ZnRh$_{2}$Ca$_{2}$ (C2/c, No. 15)
functional: r²SCAN
elastic constant (C44): 28.9 GPa
elastic constant (C55): 37.7 GPa
elastic constant (C66): 22.6 GPa
elastic constant (C15): -15.3 GPa
elastic constant (C25): 3.1 GPa
elastic constant (C35): -5.3 GPa

Sn$_{2}$Na$_{5}$ (R-3m, No. 166)
functional: r²SCAN
elastic constant (C11): 47.8 GPa
elastic constant (C12): 14.3 GPa
elastic constant (C13): 0.7 GPa
elastic constant (C33): 61.3 GPa
elastic constant (C44): 7.6 GPa
elastic constant (C14): 7.1 GPa

IrRu$_{5}$W$_{2}$ (Amm2, No. 38)
functional: r²SCAN
elastic constant (C44): 191 GPa
elastic constant (C55): 189 GPa
elastic constant (C66): 188 GPa

La$_{2}$Sr$_{4}$Sb$_{3}$O$_{2}$ (I4/mmm, No. 139)
functional: r2SCAN+rVV10
elastic constant (C11): 82.3 GPa
elastic constant (C12): 37.9 GPa
elastic constant (C13): 28.5 GPa
elastic constant (C33): 116 GPa
elastic constant (C44): 25.1 GPa
elastic constant (C66): 42.3 GPa

AuNi$_{2}$La (Pmma, No. 51)
functional: r²SCAN
elastic constant (C11): 167 GPa
elastic constant (C12): 86.4 GPa
elastic constant (C13): 64.8 GPa
elastic constant (C22): 195 GPa
elastic constant (C23): 73.1 GPa
elastic constant (C33): 133 GPa

demartinite (K$_{2}$SiF$_{6}$)
functional: r²SCAN
elastic constant (C11): 54.8 GPa
elastic constant (C12): 21.3 GPa
elastic constant (C13): 18.3 GPa
elastic constant (C33): 48.5 GPa
elastic constant (C44): 14.7 GPa

PbBi$_{6}$O$_{20}$P$_{4}$ (P-1, No. 2)
functional: r²SCAN
elastic constant (C45): 6.3 GPa
elastic constant (C46): 3.2 GPa
elastic constant (C56): 6.6 GPa

PtAg$_{2}$O$_{4}$ (C2/m, No. 12)
functional: r²SCAN
elastic constant (C44): 33.1 GPa
elastic constant (C55): 47.6 GPa
elastic constant (C66): 9.5 GPa
elastic constant (C15): -25.1 GPa
elastic constant (C25): -27.9 GPa
elastic constant (C35): -53.1 GPa

Sn$_{2}$H$_{3}$CPO$_{3}$Cl$_{2}$ (P-1, No. 2)
functional: r2SCAN+rVV10
elastic constant (C24): 4.4 GPa
elastic constant (C25): -0.2 GPa
elastic constant (C26): 1.4 GPa
elastic constant (C34): -2.5 GPa
elastic constant (C35): 1.6 GPa
elastic constant (C36): 0.6 GPa

Ir2GeAs (Pmc21)
functional: r²SCAN
elastic constant (C11): 299 GPa
elastic constant (C12): 141 GPa
elastic constant (C13): 123 GPa
elastic constant (C22): 276 GPa
elastic constant (C23): 133 GPa
elastic constant (C33): 373 GPa

PdAgP$_{2}$O$_{7}$ (C2, No. 5)
functional: r²SCAN
elastic constant (C46): 22.8 GPa

Sc$_{3}$Se$_{4}$ (R-3m, No. 166)
functional: r2SCAN+rVV10
elastic constant (C11): 112 GPa
elastic constant (C12): 29.0 GPa
elastic constant (C13): 18.6 GPa
elastic constant (C33): 52.9 GPa
elastic constant (C44): 9.4 GPa
elastic constant (C14): -0.3 GPa

CuNb (Cmcm, No. 63)
functional: r²SCAN
elastic constant (C11): 301 GPa
elastic constant (C12): 108 GPa
elastic constant (C13): 144 GPa
elastic constant (C22): 255 GPa
elastic constant (C23): 130 GPa
elastic constant (C33): 247 GPa

NaMg(SO$_{4}$)F·2H$_{2}$O (P2$_{1}$/m, No. 11)
functional: r²SCAN
elastic constant (C11): 78.7 GPa
elastic constant (C12): 32.5 GPa
elastic constant (C13): 27.7 GPa
elastic constant (C22): 111 GPa
elastic constant (C23): 31.2 GPa
elastic constant (C33): 77.6 GPa

ZrFeSb (P63mc)
functional: r²SCAN
elastic constant (C11): 208 GPa
elastic constant (C12): 82.4 GPa
elastic constant (C13): 71.5 GPa
elastic constant (C33): 140 GPa
elastic constant (C44): 69.3 GPa

Au$_{2}$RuLa$_{3}$ (Cmmm, No. 65)
functional: r²SCAN
elastic constant (C11): 87.8 GPa
elastic constant (C12): 69.0 GPa
elastic constant (C13): 57.7 GPa
elastic constant (C22): 94.0 GPa
elastic constant (C23): 59.7 GPa
elastic constant (C33): 106 GPa

ZnRh$_{4}$Ca$_{2}$Sb$_{3}$ (P-4m2, No. 115)
functional: r²SCAN
elastic constant (C11): 139 GPa
elastic constant (C12): 82.3 GPa
elastic constant (C13): 106 GPa
elastic constant (C33): 162 GPa
elastic constant (C44): 34.2 GPa
elastic constant (C66): 36.2 GPa

Zn$_{3}$Ni$_{12}$Cr (P4/mmm, No. 123)
functional: r²SCAN
elastic constant (C11): 259 GPa
elastic constant (C12): 161 GPa
elastic constant (C13): 161 GPa
elastic constant (C33): 257 GPa
elastic constant (C44): 131 GPa
elastic constant (C66): 133 GPa

Sc3Se2S2 (C2/m)
functional: r²SCAN
elastic constant (C11): 119 GPa
elastic constant (C12): 40.7 GPa
elastic constant (C13): 36.5 GPa
elastic constant (C22): 146 GPa
elastic constant (C23): 23.9 GPa
elastic constant (C33): 139 GPa

ordered ScSe$_{0.25}$S$_{0.75}$ (P6$_{3}$/mmc, No. 194)
functional: r²SCAN
elastic constant (C11): 162 GPa
elastic constant (C12): 68.4 GPa
elastic constant (C13): 71.2 GPa
elastic constant (C33): 171 GPa
elastic constant (C44): 84.2 GPa

Bi$_{2}$Ca (Cmcm, No. 63)
functional: r2SCAN+rVV10
elastic constant (C44): 22.9 GPa
elastic constant (C55): 30.2 GPa
elastic constant (C66): 13.1 GPa

BiLa$_{3}$Sb$_{2}$ (Immm, No. 71)
functional: r2SCAN+rVV10
elastic constant (C11): 96.7 GPa
elastic constant (C12): 15.4 GPa
elastic constant (C13): 55.0 GPa
elastic constant (C22): 137 GPa
elastic constant (C23): 15.4 GPa
elastic constant (C33): 96.6 GPa

NiAu2InO6 (C2/c)
functional: r2SCAN+U
elastic constant (C46): 22.2 GPa

cubic Laves phase Ni$_{2}$Hf
functional: r²SCAN
elastic constant (C11): 309 GPa
elastic constant (C12): 138 GPa
elastic constant (C44): 101 GPa